Computed values

According to DFT (PBEsol), SrLiN (I4mm) has a unit cell volume (Z = 2) of 92.96 Å³. According to DFT (PBEsol), AgAu3In (C2/c) has a unit cell volume of 353.1 Å³ and a number of atoms in the cell of 20. At the MS2 level, SbF3 (Ama2) shows a unit cell volume (Z = 4) of 261.9 Å³ and a volume per atom of 16.37 Å³. At the DFT (PBEsol) level, AlPtPd2 (C2/m) shows a unit cell volume (Z = 2) of 114.7 Å³. According to SevenNet-l3i5 (machine-learned potential), zinc-blende mercury selenide (F-43m) has a unit cell volume (8 atoms) of 247.3 Å³. At the DFT-LDA level, ZrPtGe (F-43m) shows a unit cell volume of 227.8 Å³, a number of formula units Z of 4 and a volume per atom of 18.98 Å³. According to MACE-MPA-0 (machine-learned potential), TaHfC2 (P4/mmm) has a unit cell volume (Z = 1) of 47.16 Å³. At the PBE+U level, Ca2MoCrO6 (P4/mmm) shows a unit cell volume of 121.1 Å³ and a number of formula units Z of 1. According to MACE-MPA-0 (machine-learned potential), CdZnSSe (R3m) has a unit cell volume (hexagonal axes) of 300.2 Å³, a number of formula units Z of 3 and a volume per atom of 25.02 Å³. According to DFT (PBE), BeZrN2 (P21/c) has a unit cell volume (Z = 4) of 186.4 Å³. According to r2SCAN meta-GGA, Au3Mg4 (I4/mmm) has a unit cell volume of 258.9 Å³, a number of atoms in the cell of 14 and a volume per atom of 18.49 Å³. According to r2SCAN meta-GGA, MgHg3Te4 (Amm2) has a unit cell volume (16 atoms) of 561.6 Å³. According to r2SCAN meta-GGA, Fe2Pd5Pt (I4/mmm) has a unit cell volume of 230.8 Å³ and a number of formula units Z of 2. At the DFT (PBEsol) level, D019 Mn3Sn shows a unit cell volume of 105.9 Å³ and a number of atoms in the cell of 8. According to r2SCAN meta-GGA, Ti3SnO8 (P2) has a unit cell volume of 127.8 Å³ and a number of formula units Z of 1. At the PET-MAD-S 1.6 (machine-learned potential) level, Nb6CN2 (P312) shows a unit cell volume (9 atoms) of 123.4 Å³.